| Compound | Symmetry | Theory | Result |
|---|---|---|---|
| tetragonal Nb4Fe2NiPtSn4 | I-4 | PBEsol | cell volume V 430.7 Å³; number of formula units Z 2 |
| rhombohedral ordered Cd0.75Zn0.25Se | R3m | r2SCAN | unit cell volume (hexagonal axes) 654.5 Å³; number of atoms in the cell 24 |
| orthorhombic TaWCo3Al3 | Pmm2 | EAM (force field) | unit-cell volume (8 atoms) 116.3 Å³ |
| BeCN2 | I-42d | LDA | volume of the conventional unit cell (32 atoms) 286.7 Å³; volume per atom 8.958 Å³ |
| orthorhombic Sb2TeSe2 | Pnma | r2SCAN+D4 | cell volume V 620.8 Å³; number of formula units Z 4 |
| tetragonal Mo6SnGa | P4/mmm | rMS-RPBEl | unit-cell volume 127.4 Å³; number of formula units Z 1 |
| 3R-MoSSe | R3m | PET-OMat-S+D3(BJ) (machine-learned potential) | cell volume V (hexagonal axes) 166.4 Å³; number of atoms in the cell 9 |
| tetragonal TaTiSi | I4/mmm | PET-MAD-S 1.6 (machine-learned potential) | cell volume V 186.4 Å³; number of atoms in the cell 12 |
| trigonal ScInWO6 | P-31c | r2SCAN | volume of the conventional unit cell (18 atoms) 214.7 Å³ |
| monoclinic Ag2Al2TeSe3 | C2 | r2SCAN+rVV10 | cell volume 411.0 Å³; number of formula units Z 2 |
| Li2Ga2S2TeSe | C2 | r2SCAN | unit cell volume 368.1 Å³; number of atoms in the cell 16; volume per atom 23.01 Å³ |
| monoclinic Al4B2N4AsP | Cm | PBEsol | volume of the conventional unit cell (24 atoms) 272.8 Å³; volume per atom 11.37 Å³ |
| tetragonal Na3PS4 | - | rVV10 | volume of the conventional unit cell (Z = 2) 340.3 Å³; volume per atom 21.27 Å³ |
| orthorhombic ordered LaCuAl0.5Ga2.5 | Amm2 | PET-OMat-S (machine-learned potential) | cell volume V 390.7 Å³; number of atoms in the cell 20 |
| tetragonal Ti3Ga4 | P4/mbm | r2SCAN | unit cell volume 233.8 Å³; number of atoms in the cell 14 |
| In5GaN3As3 | Cm | r2SCAN | unit cell volume (Z = 2) 490.2 Å³ |
| trigonal O | P3_121 | r2SCAN+D4 | unit cell volume 37.89 Å³; number of atoms in the cell 3 |
| rhombohedral Cd6P3As | R-3m | PET-OMat-S (machine-learned potential) | unit cell volume (hexagonal axes) 758.7 Å³; number of formula units Z 3; volume per atom 25.29 Å³ |
| Rb3SnBr7 | Cm | r2SCAN+rVV10 | volume of the conventional unit cell 819.9 Å³; number of formula units Z 2 |
| TaNbO5 | Immm | MACE-MPA-0 (machine-learned potential) | conventional cell volume 401.6 Å³; number of atoms in the cell 28 |
| tetragonal Ba2PbSnF8 | P4mm | SevenNet-l3i5+D3(BJ) (machine-learned potential) | volume of the unit cell 213.8 Å³; number of formula units Z 1; volume per atom 17.81 Å³ |
| orthorhombic InHSeS | Cmc2_1 | r2SCAN+rVV10 | cell volume (Z = 4) 337.1 Å³ |
| rhombohedral TlSbF6 | R-3 | MS1 | unit cell volume (hexagonal axes) 409.2 Å³; number of formula units Z 3 |
| tetragonal MgTe | P4_2/mnm | r2SCAN | unit cell volume (8 atoms) 281.9 Å³; volume per atom 35.23 Å³ |
| trigonal ordered SnSi0.5Ge0.5Te3 | P31m | rev-vdW-DF2 | conventional cell volume 314.2 Å³; number of atoms in the cell 10; volume per atom 31.42 Å³ |
| PdPtTe10 | P-1 | r2SCAN | volume of the unit cell 354.1 Å³; number of atoms in the cell 12 |
| tetragonal CrB | - | r2SCAN | cell volume 131.8 Å³; number of formula units Z 8 |
| B2 CoAl | Pm-3m | r2SCAN | unit cell volume (2 atoms) 22.46 Å³ |
| FeBSe3 | Pnnm | r2SCAN+rVV10 | cell volume 314.4 Å³; number of formula units Z 4; volume per atom 15.72 Å³ |
| rhombohedral Mn2NH | R-3m | PBEsol | cell volume (hexagonal axes) 88.32 Å³; number of atoms in the cell 12 |
| alpha-Zr | - | BEEF-vdW | unit cell volume (2 atoms) 46.96 Å³ |
| monoclinic La2YCl3 | C2/m | rVV10 | cell volume V (Z = 4) 735.6 Å³; volume per atom 30.65 Å³ |